First-principles data

Formula	Symmetry	Functional	Remark	Result
NaNiAsO4	R-3	r2SCAN+U shifted to the HSE06 gap	-	refractive index at 589 nm (across c) 1.74; refractive index at 589 nm (along c) 1.72
Ca2MnI6	R-3	r2SCAN+U+rVV10 shifted to the HSE06 gap	-	refractive index at 589 nm (across c) 2.08; refractive index at 589 nm (along c) 2.05
C11H12N4O7S	P1	r2SCAN+rVV10 shifted to the HSE06 gap	-	refractive index at 589 nm (at 39° from b) 1.56; refractive index at 589 nm (at 45° from a) 2.05; refractive index at 589 nm (at 31° from c) 2.39
W2C (ditungsten carbide)	P-31m	DFT-PBEsol	-	refractive index at 589 nm 3.295; refractive index at 193 nm 2.174
C13H13F2NO5	P-1	r2SCAN+rVV10 shifted to the HSE06 gap	-	refractive index at 589 nm (at 43° from c) 1.54; refractive index at 589 nm (at 36° from a) 1.83; refractive index at 589 nm (at 42° from b) 2.05
Fr2SeF6	P-3m1	r2SCAN shifted to the HSE06 gap	-	refractive index at 589 nm (across c) 1.70; refractive index at 589 nm (along c) 1.69
NH4HS2O7	P21/c	r2SCAN+rVV10 shifted to the HSE06 gap	-	refractive index at 589 nm (along b) 1.55; refractive index at 589 nm (at 34° from a) 1.55; refractive index at 589 nm (at 50° from c) 1.58
Pd4Au5	C2/m	MS-PBEl	doubtful	refractive index at 589 nm 2.208; extinction coefficient at 589 nm 3.768